DFT results

Crystal & Space group & Functional & Result \\
\hline
HoCoO3 & Pnma & r2SCAN+U shifted to the HSE06 gap & n∞ 2.34; high-frequency dielectric constant 5.46; refractive index at a wavelength of 589 nm 2.46; birefringence in the long-wavelength limit 0.048; birefringence Δn at 589 nm 0.060; constringence 13 \\
NaUS3 & P21/m & r2SCAN+rVV10 shifted to the HSE06 gap & n∞ 2.36; high-frequency dielectric constant 5.57; refractive index at a wavelength of 589 nm 2.59; birefringence in the long-wavelength limit 0.328; birefringence Δn at 589 nm 0.434; direct optical absorption onset E_onset at 1 μm⁻¹ 2.53 eV \\
CsRbCd2F6 & P4/mmm & r2SCAN shifted to the HSE06 gap & n∞ 1.53; high-frequency dielectric constant 2.35; refractive index at a wavelength of 589 nm 1.54; birefringence in the long-wavelength limit 0.000; birefringence Δn at 589 nm 0.000; constringence 74 \\
YbAlPO & Pmc21 & r2SCAN shifted to the HSE06 gap & n∞ 2.79; high-frequency dielectric constant 7.78; refractive index at a wavelength of 589 nm 2.92; birefringence in the long-wavelength limit 0.248; birefringence Δn at 589 nm 0.418; direct optical absorption onset E_onset at 1 μm⁻¹ 1.60 eV \\
RbMnP3O9 & Pnma & r2SCAN+U shifted to the HSE06 gap & n∞ 1.55; high-frequency dielectric constant 2.39; refractive index at a wavelength of 589 nm 1.56; birefringence in the long-wavelength limit 0.023; birefringence Δn at 589 nm 0.024; constringence 74 \\
YCuSnS3 & Cmcm & r2SCAN shifted to the HSE06 gap & n∞ 2.98; high-frequency dielectric constant 8.87; refractive index at a wavelength of 589 nm 3.35; birefringence in the long-wavelength limit 0.199; birefringence Δn at 589 nm 0.269; direct optical absorption onset E_onset at 1 μm⁻¹ 2.44 eV \\
Sr2NpN3 & Cmc21 & r2SCAN shifted to the HSE06 gap & n∞ 2.51; high-frequency dielectric constant 6.29; refractive index at a wavelength of 589 nm 2.92; birefringence in the long-wavelength limit 0.263; birefringence Δn at 589 nm 0.659; direct optical absorption onset E_onset at 1 μm⁻¹ 2.04 eV \\
Na6(PF6)F6 & P-1 & r2SCAN shifted to the HSE06 gap & n∞ 1.48; high-frequency dielectric constant 2.19; refractive index at a wavelength of 589 nm 1.85; birefringence in the long-wavelength limit 0.470; birefringence Δn at 589 nm 1.273; direct optical absorption onset E_onset at 1 μm⁻¹ 2.22 eV \\
6H-perovskite Ba3BiRu2O9 & - & r2SCAN shifted to the HSE06 gap & n∞ 2.54; high-frequency dielectric constant 6.48; refractive index at a wavelength of 589 nm 2.59; birefringence in the long-wavelength limit 0.290; birefringence Δn at 589 nm 0.554; direct optical absorption onset E_onset at 1 μm⁻¹ 1.81 eV \\
Fe3Pa(BO3)4 & P1 & r2SCAN+U shifted to the HSE06 gap & n∞ 2.07; high-frequency dielectric constant 4.28; refractive index at a wavelength of 589 nm 1.77; birefringence in the long-wavelength limit 0.149; birefringence Δn at 589 nm 0.670; direct optical absorption onset E_onset at 1 μm⁻¹ 1.47 eV \\
KCrF4 & Cmcm & r2SCAN+U shifted to the HSE06 gap & n∞ 1.47; high-frequency dielectric constant 2.15; refractive index at a wavelength of 589 nm 1.48; birefringence in the long-wavelength limit 0.037; birefringence Δn at 589 nm 0.038; constringence 67 \\
CaNbO2N & P21/c & r2SCAN shifted to the HSE06 gap & n∞ 2.72; high-frequency dielectric constant 7.40; refractive index at a wavelength of 589 nm 3.12; birefringence in the long-wavelength limit 0.502; birefringence Δn at 589 nm 0.848; direct optical absorption onset E_onset at 1 μm⁻¹ 1.90 eV \\
Rb2Pb(SeO3)2 & R-3m & r2SCAN shifted to the HSE06 gap + SOC & n∞ 1.85; high-frequency dielectric constant 3.42; refractive index at a wavelength of 589 nm 1.89; birefringence in the long-wavelength limit 0.121; birefringence Δn at 589 nm 0.132; constringence 26 \\
BaAcFeO4 & I4mm & r2SCAN+U shifted to the HSE06 gap & n∞ 2.12; high-frequency dielectric constant 4.50; refractive index at a wavelength of 589 nm 2.19; birefringence in the long-wavelength limit 0.007; birefringence Δn at 589 nm 0.005; constringence 22 \\
Li2MnGeO4 & Pmn21 & r2SCAN+U shifted to the HSE06 gap & n∞ 1.74; high-frequency dielectric constant 3.03; refractive index at a wavelength of 589 nm 1.77; birefringence in the long-wavelength limit 0.015; birefringence Δn at 589 nm 0.017; constringence 40 \\
C12H15ClO3S & C2 & r2SCAN+rVV10 shifted to the HSE06 gap & n∞ 1.71; high-frequency dielectric constant 2.92; refractive index at a wavelength of 589 nm 1.74; birefringence in the long-wavelength limit 0.212; birefringence Δn at 589 nm 0.240; constringence 31 \\
Li2TlMnCl6 & P-1 & r2SCAN+U+rVV10 shifted to the HSE06 gap & n∞ 1.97; high-frequency dielectric constant 3.88; refractive index at a wavelength of 589 nm 2.10; birefringence in the long-wavelength limit 0.288; birefringence Δn at 589 nm 0.697; direct optical absorption onset E_onset at 1 μm⁻¹ 1.29 eV \\
In2GaF5 & P4/mmm & r2SCAN shifted to the HSE06 gap & n∞ 1.78; high-frequency dielectric constant 3.18; refractive index at a wavelength of 589 nm 1.85; birefringence in the long-wavelength limit 0.028; birefringence Δn at 589 nm 0.034; constringence 16 \\
Ca3Th2HfP6 & C2/m & r2SCAN shifted to the HSE06 gap & n∞ 3.52; high-frequency dielectric constant 12.4; refractive index at a wavelength of 589 nm 3.70; birefringence in the long-wavelength limit 0.312; birefringence Δn at 589 nm 0.545; direct optical absorption onset E_onset at 1 μm⁻¹ 1.12 eV \\
HfFeRuSi & F-43m & r2SCAN shifted to the HSE06 gap & n∞ 4.36; high-frequency dielectric constant 19.0; refractive index at a wavelength of 589 nm 5.69; direct optical absorption onset E_onset at 1 μm⁻¹ 1.59 eV; theoretical absorption threshold measured from the band-gap energy 0.04 eV; direct optical absorption onset E_onset at 10 μm⁻¹ 2.08 eV \\
Rb2Ho2PaSe6 & C2/m & r2SCAN+rVV10 shifted to the HSE06 gap & n∞ 2.17; high-frequency dielectric constant 4.71; refractive index at a wavelength of 589 nm 2.36; birefringence in the long-wavelength limit 0.163; birefringence Δn at 589 nm 0.320; direct optical absorption onset E_onset at 1 μm⁻¹ 2.15 eV \\
Na2Pb3HfS6 & C2/m & r2SCAN shifted to the HSE06 gap & n∞ 2.79; high-frequency dielectric constant 7.80; refractive index at a wavelength of 589 nm 3.10; birefringence in the long-wavelength limit 0.205; birefringence Δn at 589 nm 0.319; direct optical absorption onset E_onset at 1 μm⁻¹ 2.66 eV \\
NaAg3ZrTe4 & P-43m & r2SCAN+rVV10 shifted to the HSE06 gap & n∞ 2.58; high-frequency dielectric constant 6.67; refractive index at a wavelength of 589 nm 2.89; direct optical absorption onset E_onset at 1 μm⁻¹ 2.81 eV; theoretical absorption threshold measured from the band-gap energy 0.48 eV; direct optical absorption onset E_onset at 10 μm⁻¹ 2.86 eV \\
K6BaBr8 & Fm-3m & r2SCAN+rVV10 shifted to the HSE06 gap & n∞ 1.62; high-frequency dielectric constant 2.61; refractive index at a wavelength of 589 nm 1.64; constringence 37; direct optical absorption onset E_onset at 1 μm⁻¹ 5.77 eV; theoretical absorption threshold measured from the band-gap energy 0.01 eV \\